DFT results

When Mg2Cu3Ge in P63/mmc is calculated with r2SCAN meta-GGA, the RMS Fermi velocity vF,rms is 8.53 10⁵ m/s, the unscreened plasma frequency along a is 4.45 eV, the Drude plasma frequency for E ∥ b is 4.45 eV and the c-axis plasma energy ħω_p is 6.50 eV.

We ran r2SCAN meta-GGA on Sr3Ta5O15 in P4/mbm and found that its RMS Fermi velocity vF,rms is 4.67 10⁵ m/s, its unscreened plasma frequency along a is 1.22 eV, its Drude plasma frequency for E ∥ b is 1.22 eV and its c-axis plasma energy ħω_p is 3.42 eV.

When MgAl2Si2 (magnesium aluminum silicide) in P-3m1, trigonal is calculated with r2SCAN meta-GGA, the RMS Fermi velocity vF,rms is 4.31 10⁵ m/s, the unscreened plasma frequency along a is 1.78 eV, the Drude plasma frequency for E ∥ b is 1.78 eV and the c-axis plasma energy ħω_p is 1.94 eV.

When TiTaN2 (titanium tantalum nitride) in P4/mmm, tetragonal is calculated with r2SCAN meta-GGA, the RMS Fermi velocity vF,rms is 9.20 10⁵ m/s, the unscreened plasma frequency along a is 9.65 eV, the Drude plasma frequency for E ∥ b is 9.65 eV and the c-axis plasma energy ħω_p is 9.42 eV.

We ran r2SCAN meta-GGA on Nb3S2 (niobium sulfide) in I4/mmm, tetragonal and found that its RMS Fermi velocity vF,rms is 5.44 10⁵ m/s, its unscreened plasma frequency along a is 5.12 eV, its Drude plasma frequency for E ∥ b is 5.12 eV, its c-axis plasma energy ħω_p is 2.45 eV and its average in-plane plasma frequency (r2SCAN) is 5.12 eV.

We ran r2SCAN meta-GGA on NaY2S3 (sodium yttrium sulfide) in P6_3/mmc, hexagonal and found that its RMS Fermi velocity vF,rms is 4.09 10⁵ m/s, its unscreened plasma frequency along a is 3.10 eV, its Drude plasma frequency for E ∥ b is 3.10 eV and its c-axis plasma energy ħω_p is 0.88 eV.